Computed values

formula & space group & system & method & computed maximum bandgap in the neighbourhood of the Fermi energy [eV] & computed energy of the lowest unoccupied state relative to the highest occupied state [eV] & expt. \\
\hline
berndtite (SnS2) & #164 & Ga replacing Sn, 1 in 9 & optB88-vdW & 0.991 & 0.000 & undoped SnS2 (CdI2 type, berndtite, P-3m1): band gap 2.2 eV \\